Computed values

tetragonal Sc<sub>4</sub>Au<sub>3</sub>Cu (space group P4/mmm, tetragonal), under biaxial strain of +0.75% in the (001) plane; PBEsol; density of states within about 0.2 eV of the Fermi energy 0.762 states/eV per atom; average in-plane stress (tensile positive) 1.116 GPa
Y4IrTeSe2 (space group P2/m); HSE06; largest unsigned sphere-projected magnetic moment among yttrium sites 0.13 μ_B
Ni<sub>2</sub>In<sub>3</sub> deposited on Si (110); r2SCAN; specific interface energy γ<sub>i</sub> 0.82 J/m^2
tetragonal B<sub>5</sub>N<sub>2</sub>P<sub>2</sub>As (space group I-4m2, tetragonal), at 7.5 gigapascals; BEEF-vdW; lowest q = 0 optical phonon frequency ν<sub>opt</sub> (minus sign if imaginary) 171.0 cm⁻¹
tetragonal YGe<sub>3</sub> (space group I4/mmm, tetragonal); optB88-vdW; density of states within about 0.4 eV of the Fermi energy 0.423 states/eV per atom
rhombohedral BiAs (bismuth arsenide) (space group R3m, rhombohedral); r2SCAN+rVV10; B<sub>0</sub> 46 GPa
tetragonal TlNi<sub>2</sub>S<sub>2</sub> (space group I4/mmm, tetragonal); r2SCAN; unscreened plasma energy of the conduction electrons 2.27 eV; lowest of the three principal unscreened plasma energies 0.95 eV; percentage of solar radiation absorbed by an opaque slab 62 %; visible transmittance T<sub>vis</sub> at a film thickness of 10 nm 42 %; average interband ε₂ between 800 and 2500 nm 14
tetragonal Pd<sub>3</sub>Pt (space group I4/mmm, tetragonal); r2SCAN; magnetic moment 0.45 Bohr magnetons per atom
tetragonal TiMnCo<sub>2</sub> (space group P4/mmm, tetragonal); r2SCAN; density of states at the Fermi energy 0.22 per eV per atom
CsSrLaBr6 (space group P-31c); r2SCAN+rVV10; Cs 5p PDOS per atom integrated over occupied states 6.0; band center ε_5p − E<sub>VBM</sub> of occupied Cs states -6.05 eV; La 5d PDOS per atom integrated over occupied states 1.6; La 4f PDOS per atom integrated over occupied states 0.2; band center ε_4f − E<sub>VBM</sub> of occupied La states -0.40 eV; Br 4p PDOS per atom integrated over occupied states 5.6
trigonal TlMgTeI (space group P3m1, trigonal); r2SCAN + SOC; spin splitting of the valence band 0.00 meV; VB spin-splitting coefficient α 0.09 eV Å; conduction-electron spin splitting 560 meV
rhombohedral Ce<sub>2</sub>Fe<sub>12</sub>Co<sub>5</sub> (space group R-3m, rhombohedral); r2SCAN; PDOS(E<sub>F</sub>) of cerium 5d orbitals per eV per atom of Ce 0.49; PDOS(E<sub>F</sub>) of cerium 4f orbitals per eV per atom of Ce 1.67; PDOS(E<sub>F</sub>) of iron 3d orbitals per eV per atom of Fe 0.68; PDOS(E<sub>F</sub>) of cobalt 3d orbitals per eV per atom of Co 0.83
rhombohedral SnTe<sub>2</sub> (tin ditelluride) (space group R-3m, rhombohedral); LDA; density of states within about 0.2 eV of the Fermi energy 0.637 states/eV per atom
orthorhombic NH<sub>4</sub>CsF<sub>2</sub> (space group Pnma, orthorhombic); r2SCAN; Cs phonon band center 57 cm⁻¹; N phonon band center 620 cm⁻¹; H phonon band center 1719 cm⁻¹; F phonon band center 170 cm⁻¹
monoclinic CsTlSiTe<sub>2</sub>S (space group C2/m, monoclinic); r2SCAN + SOC; spin splitting of the valence band 0.00 meV; VB spin-splitting coefficient α 0.00 eV Å; conduction-electron spin splitting 0.00 meV; conduction-band spin-splitting coefficient α 0.00 eV Å
triclinic C<sub>24</sub>H<sub>32</sub>N<sub>6</sub>NiO<sub>12</sub> (space group P-1, triclinic); r2SCAN+rVV10; energy above the convex hull 148 meV per atom; cohesive energy E<sub>c</sub> 4.81 eV atom⁻¹; volumetric mass density 1.67 g cm⁻³